Calculated properties

Calculations on ScAl5N6 [P-4m2] with DFT (r2SCAN) yield a lowest optical phonon at the zone centre (negative if imaginary) of 127.8 cm⁻¹, a mean lattice thermal conductivity at 300 K of 108.1 W/(m K), a lattice thermal conductivity across the c axis at 300 K of 139.2 W/(m K), a lattice thermal conductivity along the c axis at 300 K of 45.77 W/(m K) and a mean lattice thermal conductivity at 300 K with a single isotope of each element of 108.2 W/(m K).

With DFT (r2SCAN), we obtain for Al4Ga4La3 [Immm, orthorhombic] a plasma frequency of 2.87 eV, a rms Fermi velocity of 4.61 ×10⁵ m/s, a resistivity times mean free path of 28.9 ×10⁻¹⁶ Ω m², a lowest plasma frequency of 2.56 eV, a highest plasma frequency of 3.18 eV and a resistivity times mean free path along best axis of 22.5 ×10⁻¹⁶ Ω m².